* PbF4 (I4/mmm): optB86b-vdW total spin moment 0.00 μB/formula unit
* Fe2GeO5 (P4_2/mbc): hybrid DFT (HSE06) total spin moment 0.00 μB/formula unit
* Sr3CoN3 (P6_3/m): DFT (r2SCAN) (remark: the magnetic order is undecided) total spin moment 0.00 μB/formula unit
* Sr3Mo2Al3 (Cmcm): DFT (r2SCAN) (remark: the magnetic order is undecided) total spin moment 0.17 μB/formula unit
* MgCd2As6O18 (R-3m): r²SCAN+rVV10 total spin moment 0.00 μB/formula unit
* inverse Heusler Fe2CoGa: r²SCANh total spin moment 7.07 μB/formula unit
* BaCrF5 (C2/c): r²SCAN+rVV10 total spin moment 0.00 μB/formula unit
* MgNiGe2O6 (C2/c): DFT (r2SCAN) (remark: the magnetic order is undecided) total spin moment 2.0 μB/formula unit